| Compound | Space group | Method | Remark | Ratio of bulk modulus to shear modulus | Speed of longitudinal sound waves [km/s] | v_t [km/s] | Average sound velocity [km/s] | Characteristic Debye temperature Θ [K] | Glass limit of κ_lat [W/(m·K)] | experimental value |
|---|---|---|---|---|---|---|---|---|---|---|
| CoMnNiSi | #216 | r2SCAN meta-GGA | metallic, and in good metals electrons carry most of the heat | 2.01 | 6.64 | 3.63 | 4.05 | 536 | 1.5 | - |
| C16H16N6O8 | #5 | r²SCAN+rVV10 | - | 2.68 | 4.10 | 2.05 | 2.30 | 324 | 1.0 | - |
| AlCa2GaO5 | #46 | r2SCAN meta-GGA | - | 1.93 | 7.85 | 4.34 | 4.84 | 638 | 1.8 | - |
| cubic Laves phase CeNi2 | - | r2SCAN meta-GGA | metallic, and in good metals electrons carry most of the heat | 3.04 | 4.51 | 2.16 | 2.43 | 293 | 0.81 | Debye temperature 227 K |